Simulation summary

La6In2NF (Fm-3m) by r2SCAN+rVV10 → La 5d orbital occupancy per atom 2.0, mean energy of the filled lanthanum 5d states measured from the Fermi level -1.67 eV, La 4f orbital occupancy per atom 0.1, mean energy of the filled lanthanum 4f states measured from the Fermi level -1.92 eV, In 5s orbital occupancy per atom 1.2, mean energy of the filled indium 5s states measured from the Fermi level -5.37 eV
PbBeF4 (I41/amd) by r²SCAN → average partial charge on lead by Bader partitioning 1.67 e, average partial charge on beryllium by Bader partitioning 1.78 e, average partial charge on fluorine by Bader partitioning -0.86 e
ordered Au2AgZn0.5Cd0.5 (I4/mmm) by PBEsol (remark: without LO-TO splitting) → top zone-centre optical mode 166 cm-1
LiGaO2(010) (β-NaFeO2 structure) with an Ag(001) overlayer by r2SCAN+rVV10 (remark: this method failed a lab check: a work of adhesion's change between two substrates) → work of separation 0.91 J/m², work of adhesion (limited to the metal's work of cohesion) 0.91 J/m², angle of contact 107 deg
SrNiGaGe2 (I4mm), using the SrNiSnGe2 cell parameters by BEEF-vdW → N(E) within ~0.2 eV of E_F 0.391 states/eV per atom
Sr4Bi2S (Cmce), hole transport by HSE06+SOC → max. power factor/τ (T = 300 K) 3.3 ×10¹⁰ W/(m K² s), max. power factor/τ (T = 600 K) 9.6 ×10¹⁰ W/(m K² s), max. power factor/τ (T = 900 K) 14 ×10¹⁰ W/(m K² s)
FeW(PO4)2 (P21/m) by r2SCAN+U → shear modulus 35.8 GPa, Young's modulus 89.0 GPa, lateral contraction ratio ν 0.24, theoretical density 4.95 g/cm³, modulus of hydrostatic compression 56.3 GPa, elastic anisotropy index Aᵁ 0.79
MoRhPt3 (Cm) by r²SCAN → ΔH_f -0.24 eV per atom
2D heterostructure PtSTe/PtS2 by r2SCAN+rVV10 with HSE06 band edges (remark: this method failed a lab check: barrier for holes) → valence band step from the top layer to the bottom layer -1.650 eV
Ni2RhGa (P4/mmm) by r²SCAN → magnetic polarization J 0.33 T, spin polarisation at the Fermi level -30 %
CoAl on CdZnTe2(110) by r2SCAN with HSE06 band edges (remark: this method failed a lab check: a barrier's change between two contacts on one III–V crystal; this method failed a lab check: a barrier's change between two nitrides or other such compounds on Si or Ge) → electron Schottky barrier 0.611 eV, hole Schottky barrier 0.866 eV
La2Si2O7(011) [P21/c]/TiO2(112) [I41/amd] junction, lattice match 2 by r2SCAN+rVV10 → work of separation 0.775 J/m², d_min (film–substrate) 1.94 Å, interfacial dipole -2.88 eV
h-BN (P63/mmc), C dopant on a B site adjacent to an Al dopant on a B site by HSE06 (remark: some electrons of Al_B–C_B(-2) may be the host's own; the host may rearrange around Al_B–C_B(-2); shallow levels aren't counted) → min. stable charge state -2 e
CdMnSe2 (P3m1) by r2SCAN+rVV10 → Cd 4d orbital occupancy per atom 10, normalized first moment of the occupied Cd 4d projected density of states about the VBM -7.95 eV, Mn 3d orbital occupancy per atom 5.3, normalized first moment of the occupied Mn 3d projected density of states about the VBM -2.51 eV, Se 4p orbital occupancy per atom 5.1, normalized first moment of the occupied Se 4p projected density of states about the VBM -2.30 eV
PtMn7 (P-6m2) by HSE06 → N(E) within ~0.2 eV of E_F 0.814 states/eV per atom
In2Al2SeS3 (Cm), Cm order with 40% unlike pairs by LDA → N(E) within ~0.4 eV of E_F 0.085 states/eV per atom
Mo2AuC (R-3m) by SOGGA → ΔH_f -0.03 eV per atom
MgPt7As2 (I4/mmm) by r²SCAN → volume 16.3 A^3/atom
Zr3PtS (Cmcm) by r²SCAN → C44 56.5 GPa, C55 61.4 GPa, C66 68.6 GPa
Ca2OsN4 (P21) by r²SCAN → ΔE_hull 0.0 meV/atom, energy of cohesion 5.11 eV per atom, theoretical density 4.91 g/cm³, SOC-corrected formation energy -0.617 eV per atom
Pd(111) on ThO2(111) (fluorite structure) by r2SCAN+rVV10 (remark: this method failed a lab check: a work of adhesion's change between two substrates) → work of separation 1.28 J/m², work of adhesion (limited to the metal's work of cohesion) 1.28 J/m², angle of contact 109 deg
AgMg4(AsO4)3 (I-42d) by r²SCAN → ΔE_hull 0.0 meV/atom, energy of cohesion 4.67 eV per atom, theoretical density 4.57 g/cm³
D019 Ni3In, (0001) surface plane, film 10.4 angstroms in thickness by r²SCAN → total magnetic moment per atom 0.31 μB/atom
KPdNp2S4 (Cmcm) by r²SCAN → magnetic polarization J 0.42 T, spin polarisation at the Fermi level 71 %